Simulation summary

| Compound | Symmetry | Method | Unit-cell volume (16 atoms) [Å³] |
|---|---|---|---|
| SrCa(O₂)(OH)₂ | P2₁/m | r2SCAN | 203.0 |